First-principles data

| Formula | Symmetry | Method | Result |
|---|---|---|---|
| PPtY | P63/mmc, No. 194 | r²SCAN | NN Pt–P separation 2.38 Å; NN Y–P separation 3.03 Å; NN Y–Pt separation 3.03 Å |
| In5Mg2 | P4/mbm, No. 127 | r²SCAN | NN Mg–In separation 3.06 Å |
| PdSc2Zn3 | Fmmm, No. 69 | r²SCAN | NN Zn–Zn separation 2.49 Å; NN Pd–Zn separation 2.56 Å; NN Sc–Pd separation 2.93 Å |
| In4As3S | I-42m | r2SCAN+rVV10 | NN In–As separation 2.65 Å; NN In–S separation 2.65 Å |
| francium chloride | Pm-3m, No. 221 | r2SCAN+rVV10 | NN Fr–Cl separation 3.61 Å |
| BaCoO6Te | C2, No. 5 | r2SCAN+U | NN Co–O separation 1.85 Å; NN Te–O separation 1.92 Å; NN Ba–O separation 2.68 Å |
| Y2Ni6SiB | R-3m | r²SCAN | NN Ni–B separation 1.92 Å; NN Ni–Si separation 2.32 Å; NN Y–Ni separation 2.83 Å |
| Ba5NaPd2 | Immm, No. 71 | r²SCAN | NN Ba–Pd separation 3.23 Å; NN Na–Ba separation 4.17 Å |
| AsI3N2Sr6 | C2/m, No. 12 | r2SCAN+rVV10 | NN Sr–N separation 2.68 Å; NN Sr–As separation 3.00 Å; NN Sr–I separation 3.31 Å |
| CuTc2O8 | P-1 | r2SCAN+rVV10 | NN Tc–O separation 1.69 Å; NN Cu–O separation 1.91 Å |
| K2CuNbSe4 | Fddd | r2SCAN+rVV10 | NN Nb–Se separation 2.41 Å; NN Cu–Se separation 2.44 Å; NN K–Se separation 3.45 Å |
| BaGa3Ge | I4mm, No. 107 | r²SCAN | NN Ga–Ge separation 2.59 Å; NN Ga–Ga separation 2.65 Å; NN Ba–Ga separation 3.47 Å |